DFT results

Compound  Space group  Theory  Share of the lattice thermal conductivity that is tunnelling between modes at 300 K by the Boltzmann equation in r2SCAN [%]  Ratio of the lattice thermal conductivity in r2SCAN at 300 K in the best direction to that in the worst  Lattice thermal conductivity in r2SCAN at 300 K in the worst direction [W/(m K)]  Mean width of the phonons, as a share of their frequency, in r2SCAN at 300 K [%]  Mean lattice thermal conductivity at 300 K by the Boltzmann equation in r2SCAN [W/(m K)]
calcium pyroniobate  P-1  Boltzmann equation in r2SCAN  19.90  1.34  2.23  3.0  2.56